Simulation summary

tetragonal AgAuAl2S4 (I-4)
functional: rSCAN
cell volume: 334.4 Å³
number of atoms in the cell: 16
volume per atom: 20.90 Å³